Simulation summary

Within DFT (LDA), AuRb (#221) is found to have a cell volume (2 atoms) of 58.98 Å³ and a volume per atom of 29.49 Å³. Al6As2PSb3 (#8) was studied in DFT-r2SCAN, where its cell volume equals 614.3 Å³, its number of atoms in the cell equals 24 and its volume per atom equals 25.59 Å³. Ca2CuIn6Sn2 (#123) was studied in DFT-r2SCAN, where its cell volume (11 atoms) equals 271.6 Å³ and its volume per atom equals 24.69 Å³. Within optB88-vdW, BeHg3Te4 (#215) is found to have a cell volume (8 atoms) of 260.5 Å³. Within PET-OMat-S+D3(BJ) (machine-learned potential), Ge3O8Si (#10) is found to have a cell volume of 109.8 Å³ and a number of formula units Z of 1. Within r2SCAN+rVV10, BiHg2I2 (#2) is found to have a cell volume (Z = 2) of 360.4 Å³. Bi2GeSb2Te7 (#156) was studied in DFT (LDA), where its cell volume (12 atoms) equals 368.6 Å³. Ca4Ti3O10 (Pbca) was studied in r2SCAN+U, where its cell volume equals 795.6 Å³, its number of atoms in the cell equals 68 and its volume per atom equals 11.70 Å³. InMg2Y3 (#164) was studied in DFT-HSE06, where its cell volume (6 atoms) equals 162.0 Å³ and its volume per atom equals 27.00 Å³. rock-salt HgS (Fm-3m) was studied in PBE+D3(BJ), where its cell volume equals 165.0 Å³, its number of atoms in the cell equals 8 and its volume per atom equals 20.62 Å³. HfMg3Y2 (#123) was studied in mBEEF, where its cell volume equals 150.1 Å³, its number of formula units Z equals 1 and its volume per atom equals 25.01 Å³. IrMgRuSn (#216) was studied in MACE-MPA-0 (machine-learned potential), where its cell volume (Z = 4) equals 255.3 Å³. Ag3CuGe8Hf4 (#121) was studied in DFT-r2SCAN, where its cell volume (32 atoms) equals 552.7 Å³ and its volume per atom equals 17.27 Å³. B3Pt4 (#15) was studied in DFT (LDA), where its cell volume equals 322.3 Å³ and its number of atoms in the cell equals 28. Within DFT-PBE, Ba3O8Ta2 (#148) is found to have a cell volume (hexagonal axes) of 701.6 Å³ and a number of atoms in the cell of 39. Within DFT-r2SCAN, Nb4O15Sr5 (#164) is found to have a cell volume (24 atoms) of 320.4 Å³ and a volume per atom of 13.35 Å³.